Formula  Symmetry  Functional  K$_0$ [GPa]  expt.
V2O5  P4/nmm  r2SCAN+rVV10  63  V2O5 (Pmmn): bulk modulus = 50 GPa
KLaO$_2$  No. 194  optPBE-vdW  67  -